Computed values

formula, symmetry, functional, result
CaZn2N2, P-3m1, HSE06, magnetic moment per formula unit 0.00 μB
Hf3MoTc2Ge3, Amm2, PBEsol, net magnetic moment 0.00 μB per formula unit
PbSn2GeTe4, R3m, r2SCAN+rVV10, net moment 0.00 μB/formula unit
ZrNi3C4, P63/m, PBE, total magnetic moment 0.00 μB per formula unit